Sb [Pm-3m] | DFT (PBEsol) | density of states within about 0.2 eV of the Fermi level: 0.477 states/eV per atom | mean Fermi velocity: 15.99 10⁵ m/s
CaGe (calcium germanide) [Cmcm, #63] | WC | density of states within about 0.2 eV of the Fermi level: 0.435 states/eV per atom | mean Fermi velocity: 4.253 10⁵ m/s
TiNbCN [Pmm2, #25] | DFT (PBE) | density of states within about 0.2 eV of the Fermi level: 0.798 states/eV per atom | mean Fermi velocity: 2.486 10⁵ m/s
hcp magnesium [P63/mmc, #194], (0001) biaxial strain, ε = +1.5% | DFT (PBEsol) | density of states within about 0.2 eV of the Fermi level: 0.434 states/eV per atom | mean Fermi velocity: 9.254 10⁵ m/s | Drude plasma energy (mean over directions): 7.719 eV | Drude plasma energy (in the basal plane): 7.626 eV | Drude plasma energy (along c): 7.902 eV | resistivity times mean free path, ρλ (mean over directions): 9.498 10⁻¹⁶ Ω m²